Simulation summary

Sr2CuNS (P4/mmm) by r²SCAN -> cell volume 101.6 Å³, number of formula units Z 1